First-principles data

Nb4NiP (P4/mcc) was studied in r²SCAN (remark: without LO-TO splitting), where its ω_max(Γ) equals 377 cm^-1.